{"formula": "Ir4SbTe7", "sg": "R3", "xc": "vdW-DF-cx", "cell volume V (hexagonal axes, 36 atoms) [Å³]": 810.4, "volume per atom [Å³]": 22.51}
{"formula": "C4H14F5InN2", "sg": "Ibam", "xc": "r2SCAN+rVV10", "cell volume V (Z = 4) [Å³]": 864.2, "volume per atom [Å³]": 8.310}
{"formula": "SnMoS2Se2", "sg": "P-6m2", "xc": "optB86b-vdW", "cell volume V [Å³]": 128.0, "number of formula units Z": 1}
{"formula": "Ge2O3", "sg": "R-3c", "xc": "r2SCAN", "cell volume V (hexagonal axes, Z = 6) [Å³]": 507.0}
{"formula": "Li2UO4 (lithium uranium oxide)", "sg": "Pnma", "xc": "r2SCAN", "cell volume V (28 atoms) [Å³]": 325.6, "volume per atom [Å³]": 11.63}
{"formula": "RuNi5 intermetallic", "sg": "Amm2", "xc": "r2SCAN", "remark": "doubtful", "cell volume V [Å³]": 134.2, "number of formula units Z": 2}
{"formula": "Rb2PtC6N6", "sg": "P-31m", "xc": "PBEsol", "cell volume V (15 atoms) [Å³]": 347.8}
{"formula": "Ti2CoAl5 intermetallic", "sg": "C2/m", "xc": "PBEsol", "cell volume V (Z = 2) [Å³]": 237.2, "volume per atom [Å³]": 14.82}